First-principles data

Formula & Space group & Theory & Highest phonon frequency [cm-1] & Highest longitudinal phonon frequency at gamma [cm-1] & Mean phonon frequency [cm-1] & Debye temperature of the mean phonon frequency [K] & Widest phonon gap [cm-1] & Zero point energy [meV/atom] \\
\hline
BaZnO$_2$ & Cmcm, No. 63 & r2SCAN & 661 & 661 & 245 & 470 & 0 & 45.6 \\
CeHf3O8 & P1 & r2SCAN & 750 & 750 & 344 & 661 & 0 & 64.1 \\
CaSe2O5 & Pbcn & r2SCAN & 914 & 914 & 345 & 662 & 169 & 64.2 \\
Y$_5$Co$_2$O$_{12}$ & P1, No. 1 & r²SCAN+U & 701 & 669 & 361 & 693 & 0 & 67.2 \\